Simulation summary

We ran r2SCAN+rVV10 on C20H22N2NiO10S2 (P-1, no. 2) and found that its energy above the hull (EAH) is 185 meV/atom, its atomisation energy per atom is 4.90 eV/atom and its volumetric mass density is 1.73 g/cm³.
When LiSr2C3H (P4/mbm, no. 127) is calculated with r2SCAN, the energy above the hull (EAH) is 0.0 meV/atom, the atomisation energy per atom is 4.65 eV/atom and the volumetric mass density is 3.56 g/cm³.
When N2 O1 Zr2 (Cm, no. 8) is calculated with r2SCAN, the energy above the hull (EAH) is 71 meV/atom, the atomisation energy per atom is 7.09 eV/atom and the volumetric mass density is 6.20 g/cm³.
We ran r2SCAN+rVV10 on Ge1 S4 Sr2 (P2_1/m, no. 11) and found that its energy above the hull (EAH) is 0.0 meV/atom, its atomisation energy per atom is 4.55 eV/atom and its volumetric mass density is 3.59 g/cm³. In the lab, it shows a density of 3.56 g/cm³ (monoclinic, calculated from X-ray cell).